CaGe2 in I4/mmm, #139; GGA-PBE; volume 25.6 Å³/atom